compound  space group  method  imaginary refractive index k of the film at 248 nm  film refractive index at 248 nm
InTi2O5  C2/m, #12  r²SCAN with the gap of HSE06, with independent particles  1.20  2.80
BiWSbO6  C2, #5  r²SCAN with the gap of HSE06, with independent particles  0.34  3.03
Zr3TiTa16N24  P312, #149  r²SCAN, with independent particles  1.58  2.76
perovskite Mn2CrSbO6  -  r²SCAN+U with the gap of HSE06, with independent particles  0.23  2.49